crystal & space group & method & result \\
\hline
alpha-PbO2-type TiO$_{2}$ & - & hybrid DFT (HSE06) & unit-cell volume 121.3 Å³; number of atoms in the cell 12; volume per atom 10.11 Å³ \\
KAgYCl$_{6}$ & #5 & r²SCAN+rVV10 & unit-cell volume 526.7 Å³; number of formula units Z 2 \\
Hf$_{3}$AgTe & #63 & r²SCAN+rVV10 & unit-cell volume 432.0 Å³; number of formula units Z 4; volume per atom 21.60 Å³ \\
cubic GaP & - & DFT-PBEsol & unit-cell volume (8 atoms) 160.8 Å³; volume per atom 20.09 Å³ \\
MgPt$_{5}$As & #123 & DFT (r2SCAN) & unit-cell volume 111.1 Å³; number of formula units Z 1 \\
Ge2SbAsTe5 & P3m1 & DFT (LDA) & unit-cell volume (9 atoms) 241.9 Å³ \\
CsScMnI$_{6}$ & #149 & hybrid DFT (HSE06) & unit-cell volume (Z = 1) 431.0 Å³; volume per atom 47.89 Å³ \\
InI & #63 & hybrid DFT (HSE06) & unit-cell volume (Z = 4) 309.0 Å³; volume per atom 38.63 Å³ \\